## CuCrO4 (space group No. 63)
r2SCAN results
magnetic moment: 0.00 μB/formula unit

## Ni7O8 (space group No. 225)
r2SCANh results
magnetic moment: 0.00 μB/formula unit

## MnIr5Al4 (space group No. 123)
r2SCAN results
magnetic moment: 0.00 μB/formula unit

## Zr2TcTl (space group No. 123)
r2SCAN results
magnetic moment: 0.00 μB/formula unit

## Mn4ScN5 (space group R-3m)
r2SCAN results
magnetic moment: 0.00 μB/formula unit

## Ba2RuSnO6 (space group No. 123)
LDA results
remark: doubtful
magnetic moment: 0.01 μB/formula unit

## MnRu2Ge (space group Fm-3m)
r2SCAN results
remark: not the ground state
magnetic moment: 3.08 μB/formula unit

## Li5Co2Fe5O12 (space group No. 5)
PBE+U results
remark: another spin order may be lower
magnetic moment: 31.01 μB/formula unit

## Ba3Fe2TiO8 (space group Ama2)
r2SCAN results
magnetic moment: 0.00 μB/formula unit

## Pb2TmSbO6 (space group No. 15)
r2SCANh results
remark: 4f moments left out
magnetic moment: 0.00 μB/formula unit

## KNa2AuO2 (space group No. 72)
r2SCAN results
magnetic moment: 0.00 μB/formula unit

## Co3Si (space group No. 225)
r2SCAN results
magnetic moment: 4.30 μB/formula unit

## CdCo3O4 (space group No. 115)
MS1 results
remark: not the ground state
magnetic moment: 9.00 μB/formula unit

## Gd3Mg2Si3O11N (space group F222)
r2SCAN results
remark: the magnetic order is undecided
magnetic moment: 3.50 μB/formula unit

## Hf2ZnN (space group No. 194)
PBEsol results
magnetic moment: 0.00 μB/formula unit

## TiAlO3 (space group No. 148)
GAM results
remark: other calculations of this phase find no net moment
magnetic moment: 1.0 μB/formula unit

## Pb6S5 (space group C2/m)
r2SCAN+rVV10 results
magnetic moment: 0.00 μB/formula unit

## C7H17EuO11 (space group No. 2)
r2SCAN+rVV10 results
magnetic moment: 6.00 μB/formula unit

## CaUAu4Ga4 (space group No. 99)
PBE results
magnetic moment: 0.00 μB/formula unit

## Ba3Zn2As4 (space group No. 12)
r2SCAN results
magnetic moment: 0.00 μB/formula unit

## WPt2Co (space group No. 65)
PBEsol results
remark: another spin order may be lower
magnetic moment: 2.20 μB/formula unit

## Li2AuSb (space group No. 216)
r2SCAN+rVV10 results
magnetic moment: 0.00 μB/formula unit

## ZrV2N3 (space group No. 123)
LDA results
magnetic moment: 0.16 μB/formula unit

## MnBi2O6 (space group No. 162)
WC results
remark: other calculations of this phase find no net moment
magnetic moment: 2.76 μB/formula unit

## Nb2CN (space group No. 194)
r2SCAN results
magnetic moment: 0.00 μB/formula unit

## Ti4RhCo3 (space group No. 123)
PBEsol results
remark: another spin order may be lower
magnetic moment: 1.41 μB/formula unit

## Ti2V2Mo3 (space group No. 166)
r2SCAN results
magnetic moment: 3.1 μB/formula unit

## ThPd2In (space group No. 194)
r2SCAN results
magnetic moment: 0.00 μB/formula unit

## BaCu2Ge2O7 (space group No. 62)
r2SCAN results
magnetic moment: 0.00 μB/formula unit

## La2AlWN5 (space group No. 14)
r2SCAN results
magnetic moment: 0.00 μB/formula unit

## CrWMn2Rh12 (space group No. 139)
r2SCAN results
remark: another spin order may be lower
magnetic moment: 8.74 μB/formula unit

## Pa2SbN2 (space group No. 139)
r2SCAN results
magnetic moment: 0.99 μB/formula unit